Simulation summary

When the (0001) AcAt3 surface (P6_3/m, no. 176) (d_slab = 7.4 Å) is calculated with DFT-PBEsol, the surface electron affinity (EA) is 3.45 eV.

We ran r²SCAN with HSE06 band edges on La_{Sr} in Sr2TaN3 (C2/c, no. 15) (at (0.23, 0.12, 0.42), Wyckoff 8f, defect E_form minimized over allowed chemical potentials) and found that its defect formation energy ΔHD,q (q = +1, EF = EV) is -2.35 eV.

We ran r²SCAN+rVV10 on KTmTe2 (R-3m, no. 166) (remark: 4f levels left out) and found that its energy above the hull (EAH) is 0.0 meV/atom, its calculated density is 5.65 g/cm³ and its energy of formation including the spin-orbit interaction is -1.615 eV atom⁻¹.

We ran r²SCAN+rVV10 on TaO2(NO3) (P21/c) and found that its cell volume per atom is 11.2 Å3/atom.

When BaSrAl2Nb2O10 (C2, no. 5) is calculated with hybrid DFT (HSE06), the Sr–neighbour distance averaged over the 7 closest atoms is 2.573 Å and the Ba–neighbour distance averaged over the 7 closest atoms is 2.686 Å.

When neutral Ni_{Mg} (6-fold site) in Mg3Ni4P4 (C2/m, no. 12) (33-atom supercell, elemental reference states) is calculated with DFT (LDA) (remark: doubtful: it includes the strain energy of another functional's geometry), the E_f is 0.96 eV.

When Zr10Al3Sb3 (P-62m, no. 189) is calculated with DFT (r2SCAN), the absorption cross section per particle volume (C_abs/V) for a small sphere immersed in water, 400 to 700 nm is 17 μm²/μm³ and the absorption cross section per particle volume (C_abs/V) for a small sphere immersed in water, 700 to 1350 nm is 4.7 μm²/μm³.

We ran G0W0@r²SCAN on Sr2VO4 (I4/mmm, no. 139) (start: r²SCAN) and found that its exchange splitting of the conduction band minimum from G0W0 on top of r2SCAN is 0.00 eV and its spin splitting ΔE_VBM (G₀W₀/r²SCAN) is 0.00 eV.

When Sc9Co4Ga3 (P4/mmm, no. 123) is calculated with DFT (r2SCAN), the cell volume per atom is 17.9 Å3/atom.

We ran DFT (r2SCAN) on Sr6Sb2O11 (P1, no. 1) and found that its energy above the hull (EAH) is 0.0 meV/atom, its cohesive energy Ec is 5.13 eV atom⁻¹, its calculated density is 5.34 g/cm³ and its energy of formation including the spin-orbit interaction is -2.651 eV atom⁻¹.

We ran PET-OMat-S (machine-learned potential) on BaCuSb (P6_3/mmc, no. 194) and found that its isotropic shear modulus μ (Hill approximation) is 29.40 GPa, its Hill Young's modulus EH is 72.57 GPa, its elastic constant C11 is 93.58 GPa, its elastic constant C12 is 27.63 GPa, its elastic constant C13 is 23.82 GPa and its elastic constant C33 is 74.57 GPa.

We ran r²SCAN + spin-orbit coupling on Fe3InSnS2 (R-3m, no. 166) and found that its orbital moment per In atom (M ∥ c) is -0.002 μB, its iron orbital moment m_orb for S ∥ a is 0.055 μB and its tin orbital moment m_orb for S ∥ a is -0.004 μB.

When AgSn5As4 (I4/mmm) is calculated with DFT (r2SCAN), the absorption cross section per particle volume (C_abs/V) for a small sphere immersed in water, 400 to 700 nm is 7.6 μm²/μm³ and the absorption cross section per particle volume (C_abs/V) for a small sphere immersed in water, 700 to 1350 nm is 2.6 μm²/μm³.

We ran DFT (r2SCAN) on PbHg2ZnF8 (P2/m) and found that its energy above the hull (EAH) is 53 meV/atom, its cohesive energy Ec is 3.07 eV atom⁻¹, its calculated density is 7.94 g/cm³ and its energy of formation including the spin-orbit interaction is -2.003 eV atom⁻¹.

When BaLaGaO4 (P2_1/m, no. 11) is calculated with hybrid DFT (HSE06), the calculated direct band gap is 5.19 eV and the calculated band gap in the presence of spin-orbit coupling is 5.19 eV.

When SmAsSe (P4/nmm, no. 129) (-1.2% (001) biaxial strain) is calculated with DFT-PBEsol, the lattice parameter along the a axis is 3.913 Å, the lattice parameter c is 8.673 Å, the calculated density is 7.610 g/cm³, the mean nearest-neighbour distance is 2.828 Å, the minimum distance from Sm to its nearest neighbors is 2.859 Å and the maximum distance from Sm to its first-shell neighbors is 3.138 Å.

We ran DFT-PBEsol on NaMgAsI6 (P312, no. 149) and found that its compression modulus is 16 GPa.

We ran SevenNet-0 (machine-learned potential) on BaSrTa2N2O4 (I4mm) and found that its cell volume per atom is 14.0 Å3/atom.

When Sr2InNbO6 (Fm-3m, no. 225) is calculated with r²SCAN + spin-orbit coupling, the split-off energy Δso is 0.018 eV, the valence-band spin splitting Δv is 0.00 meV, the valence-band spin-splitting strength αv is 0.00 eV Å, the SOC-induced conduction-band spin splitting is 0.00 meV and the CB spin-splitting coefficient α is 0.00 eV Å.

When FePtO4 (I41md) is calculated with r²SCAN+U, the electronic density of states at the Fermi level N(EF) is 0.22 per eV per atom.

We ran r²SCAN+rVV10 on As2S5 (C2/c, no. 15) and found that its maximum phonon wavenumber is 542 cm⁻¹, its phonon band centre is 208 cm⁻¹, its Debye temperature θD from the average phonon frequency is 399 K, its maximum phonon gap is 143 cm⁻¹, its ZPE is 38.7 meV/atom and its mass-specific isochoric heat capacity at 298 K is 0.505 kJ/(kg K).

We ran r²SCAN+rVV10 shifted to the HSE06 gap on CsAu2PS4 (I222, no. 23) and found that its static refractive index n(0) is 2.29, its high-frequency dielectric constant is 5.27, its n at 589 nm is 2.42, its long-wavelength refractive-index anisotropy is 0.170, its birefringence at a wavelength of 589 nm is 0.182 and its V-number is 13.

We ran r²SCAN+rVV10 on Ag2GeTe2Se (Cmc2_1, no. 36) and found that its nearest-neighbour Ge–Se distance is 2.44 Å, its nearest-neighbour Ge–Te distance is 2.55 Å and its nearest-neighbour Ag–Se distance is 2.64 Å.

We ran DFT (r2SCAN) on Zn5Se4S (R3m, no. 160) and found that its elastic constant C11 is 117 GPa, its elastic constant C12 is 46.7 GPa, its elastic constant C13 is 39.2 GPa, its elastic constant C33 is 126 GPa, its elastic constant C44 is 26.9 GPa and its elastic constant C14 is -11.1 GPa.